We ran r²SCAN+rVV10 on Im-3m Ta(100) on P63/mmc InGaO3(10-12) and found that its shortest distance across is 1.98 Å and its interface dipole is -1.82 eV.
When P6/mmm CoSn(10-10) on P-6m2 LiPd(10-10) is calculated with r²SCAN+rVV10, the shortest distance across is 2.36 Å and the contact potential is -0.178 eV.
We ran r²SCAN+rVV10 on CuRhO2(10-14)/Mg2Si(110) and found that its shortest distance across is 1.74 Å.
When Fe(110)/Mg2GeO4(110) is calculated with r²SCAN+rVV10, the shortest distance across is 1.98 Å and the interface dipole is -0.128 eV.
When WSi2(101)/Y2GeO5(20-1) is calculated with r²SCAN+rVV10, the shortest distance across is 1.72 Å and the interface dipole is 2.02 eV.
We ran r²SCAN+rVV10 on cubic NbN(100)/SiC(100) [F-43m] and found that its shortest distance across is 2.11 Å and its interface dipole is -3.72 eV.
When Nb2GaC(0001)/Ca2Pt3O8(0001) is calculated with r²SCAN+rVV10, the shortest distance across is 1.97 Å.
When Y3Ge5(010)/CaCd2P2(0001) is calculated with r²SCAN+rVV10, the shortest distance across is 2.42 Å and the interface dipole is 0.292 eV.